First-principles data

Crystal & Symmetry & Theory & Cell volume V [Å³] & Number of formula units Z \\
\hline
PtRh$_{2}$Sc & P4/mmm & BEEF-vdW & 62.56 & 1 \\